Simulation summary

formula & symmetry & system & theory & remark & result \\
\hline
orthorhombic Ta$_2$Pd$_3$Se$_8$ & Pbam, No. 55 & point defect $\mathrm{F_{Se}}$, site 4h at 0.07 0.38 0.5 & r2SCAN with HSE06 band edges & - & number of unpaired electrons in the +1 charge state 0.00; number of unpaired electrons in the 0 charge state 1; number of unpaired electrons in the -1 charge state 0.00 \\
KNa2O(OH) & I4mm & Na vacancy & r2SCAN with HSE06 band edges & further charges may be stable & number of unpaired electrons in the 0 charge state 1; number of unpaired electrons in the -1 charge state 0.00 \\
monoclinic HfSnSi$_2$O$_7$ & C2, No. 5 & point defect $\mathrm{Si_{Hf}}$ & r2SCAN with HSE06 band edges & further charges may be stable & number of unpaired electrons in the +4 charge state 0.00; number of unpaired electrons in the +1 charge state 1; number of unpaired electrons in the 0 charge state 0.00 \\
orthorhombic Ga$_5$As$_3$S$_3$ & Pmm2, No. 25 & point defect $\mathrm{Ni_{Ga}}$, site 1a at 0 0 0 & r2SCAN with HSE06 band edges & - & number of unpaired electrons in the 0 charge state 3; number of unpaired electrons in the -1 charge state 2; number of unpaired electrons in the -2 charge state 1 \\
BaTiO3 & C2221 & Cl on O's site, site 4b at 0 0.52 0.25 & r2SCAN with HSE06 band edges & further charges may be stable & number of unpaired electrons in the +1 charge state 0.00; number of unpaired electrons in the 0 charge state 1 \\
Mg2InSbN4 & Pmn21 & Fe on Mg's site & r2SCAN with HSE06 band edges & further charges may be stable & number of unpaired electrons in the +2 charge state 4; number of unpaired electrons in the +1 charge state 5 \\
cubic Zn$_4$B$_6$O$_{13}$ & I-43m, No. 217 & point defect $\mathrm{F_{O}}$, site 24g at 0.14 0.14 0.42 & r2SCAN with HSE06 band edges & - & number of unpaired electrons in the +1 charge state 0.00; number of unpaired electrons in the 0 charge state 1; number of unpaired electrons in the -1 charge state 0.00 \\
1T-SnS$_2$ & - & point defect $\mathrm{P_{S}}$ & r2SCAN+rVV10 with HSE06 band edges & further charges may be stable & number of unpaired electrons in the +3 charge state 0.00; number of unpaired electrons in the +1 charge state 0.00; number of unpaired electrons in the 0 charge state 1; number of unpaired electrons in the -1 charge state 0.00 \\
BaSnSi3O9 & P-6c2 & K on Ba's site & r2SCAN with HSE06 band edges & further charges may be stable & number of unpaired electrons in the 0 charge state 1; number of unpaired electrons in the -1 charge state 0.00 \\
monoclinic Sr$_3$CaHf$_4$O$_{12}$ & Pm, No. 6 & point defect $\mathrm{Al_{Hf}}$, site 2c at 0.99 0.25 0.47 & r2SCAN with HSE06 band edges & - & number of unpaired electrons in the +2 charge state 1; number of unpaired electrons in the +1 charge state 0.00; number of unpaired electrons in the 0 charge state 1; number of unpaired electrons in the -1 charge state 0.00 \\
Bi5O7(NO3) & P21/c & Mg on Bi's site, site 4e at 0.3 0.56 0.41 & r2SCAN with HSE06 band edges & further charges may be stable & number of unpaired electrons in the 0 charge state 1; number of unpaired electrons in the -1 charge state 0.00 \\
tetragonal Cu$_2$InBSe$_4$ & I-4, No. 82 & point defect $\mathrm{Sn_{In}}$ & r2SCAN with HSE06 band edges & - & number of unpaired electrons in the +1 charge state 0.00; number of unpaired electrons in the 0 charge state 1; number of unpaired electrons in the -1 charge state 0.00 \\
Ba4Ga2O7 & P21/c & Cl on O's site, site 4e at 0.01 0.66 0.18 & r2SCAN with HSE06 band edges & - & number of unpaired electrons in the +1 charge state 0.00; number of unpaired electrons in the 0 charge state 1; number of unpaired electrons in the -1 charge state 0.00 \\
orthorhombic Th$_2$S$_5$ & Pbcn, No. 60 & point defect $\mathrm{P_{S}}$, site 8d at 0.1 0.4 0.15 & r2SCAN with HSE06 band edges & - & number of unpaired electrons in the +3 charge state 0.00; number of unpaired electrons in the +1 charge state 0.00; number of unpaired electrons in the 0 charge state 1; number of unpaired electrons in the -1 charge state 0.00 \\
wollastonite-2M (CaSiO$_3$) & - & point defect $\mathrm{V_{Ca}}$, site 4e at 0.03 0.12 0.25 & r2SCAN with HSE06 band edges & - & number of unpaired electrons in the +2 charge state 0.00; number of unpaired electrons in the +1 charge state 1; number of unpaired electrons in the 0 charge state 0.00; number of unpaired electrons in the -1 charge state 1; number of unpaired electrons in the -2 charge state 0.00 \\
Y2(CN2)3 & C2/m & Y vacancy & r2SCAN with HSE06 band edges & further charges may be stable & number of unpaired electrons in the -1 charge state 0.00; number of unpaired electrons in the -2 charge state 1; number of unpaired electrons in the -3 charge state 0.00 \\
ilmenite-type MgTiO$_3$ & - & point defect $\mathrm{V_{O}}$ & r2SCAN with HSE06 band edges & further charges may be stable & number of unpaired electrons in the +2 charge state 0.00; number of unpaired electrons in the +1 charge state 1; number of unpaired electrons in the 0 charge state 0.00 \\
triclinic ordered GeSe$_{0.25}$S$_{0.75}$ & P-1, No. 2 & point defect $\mathrm{S_{i}}$ & r2SCAN+rVV10 with HSE06 band edges & further charges may be stable & number of unpaired electrons in the +2 charge state 0.00; number of unpaired electrons in the +1 charge state 1; number of unpaired electrons in the 0 charge state 0.00; number of unpaired electrons in the -2 charge state 0.00 \\
sulvanite-type Cu$_3$TaS$_4$ & - & point defect $\mathrm{Cu_{Ta}}$ & r2SCAN with HSE06 band edges & - & number of unpaired electrons in the +1 charge state 1; number of unpaired electrons in the 0 charge state 2; number of unpaired electrons in the -1 charge state 3; number of unpaired electrons in the -2 charge state 2 \\
monoclinic Cu$_2$CdGeTe$_3$S & Cm, No. 8 & point defect $\mathrm{Sb_{Ge}}$ & r2SCAN+rVV10 with HSE06 band edges & - & number of unpaired electrons in the +1 charge state 0.00; number of unpaired electrons in the 0 charge state 1 \\
orthorhombic YBO$_2$Se & Cmc2$_1$, No. 36 & point defect $\mathrm{Mg_{Y}}$ & r2SCAN with HSE06 band edges & further charges may be stable & number of unpaired electrons in the 0 charge state 1; number of unpaired electrons in the -1 charge state 0.00 \\
delta-GaSe & P63mc & P on Se's site, site 2b at 1/3 2/3 0.61 & r2SCAN+rVV10 with HSE06 band edges & - & number of unpaired electrons in the 0 charge state 1; number of unpaired electrons in the -1 charge state 0.00 \\
cubic Mg$_6$SnO$_8$ & Fm-3m, No. 225 & point defect $\mathrm{F_{O}}$, site 24e at 0.24 0 0 & r2SCAN with HSE06 band edges & further charges may be stable; The perfect crystal gains by a distortion that a defect or a carrier set off in another calculation, so it is probably unstable at 0 K, and these numbers are for the undistorted form & number of unpaired electrons in the +1 charge state 0.00; number of unpaired electrons in the 0 charge state 1 \\
perovskite YGaO3 & Pnma & interstitial Ga & r2SCAN with HSE06 band edges & further charges may be stable & number of unpaired electrons in the +3 charge state 0.00; number of unpaired electrons in the +2 charge state 1; number of unpaired electrons in the +1 charge state 0.00 \\